Simulation summary

With HSE06 hybrid DFT, we obtain for BCl12Sc7 (R3, rhombohedral) a size of the largest magnetic moment inside any scandium atomic sphere of 0.45 μ_B and a size of the largest magnetic moment inside any boron atomic sphere of 0.12 μ_B.
Calculations on KO5PV (Pna21, orthorhombic) with HSE06 hybrid DFT yield a size of the largest magnetic moment inside any vanadium atomic sphere of 0.76 μ_B.